Q: What does PBEsol give for monoclinic Ga1 Mg4 Sn3 Sr4 [Pm, no. 6]?
A: The unit cell volume (Z = 1) is 338.2 Å³.

Task: estimate the PET-OMat-S (machine-learned potential) result for FeCo2CSn [P4/mmm].
Answer: cell volume (5 atoms) 56.41 Å³

Task: estimate the r2SCAN result for monoclinic Al1 In1 N6 Sc4 [C2/m, no. 12].
Answer: unit cell volume 266.2 Å³ and number of atoms in the cell 24

Task: estimate the SevenNet-0 (machine-learned potential) result for orthorhombic O6 Sn1 Ti2 [C222, no. 21].
Answer: unit cell volume (18 atoms) 386.0 Å³

Task: estimate the r²SCAN+rVV10 result for SnTe2 [P-3m1].
Answer: cell volume (3 atoms) 96.69 Å³

Q: What does r2SCAN give for tetragonal Ge3 Pt1 Sr1 [I4mm, no. 107]?
A: The volume of the unit cell is 205.9 Å³ and the number of atoms in the cell is 10.

Task: estimate the r²SCAN+rVV10 result for monoclinic Br2 Pb3 Te2 [C2/m, no. 12].
Answer: unit-cell volume 501.3 Å³, number of atoms in the cell 14 and volume per atom 35.81 Å³

Q: What does r2SCAN give for trigonal Pt7 Rb2 Yb2 [P-3m1, no. 164]?
A: The volume of the conventional unit cell is 253.3 Å³ and the number of formula units Z is 1.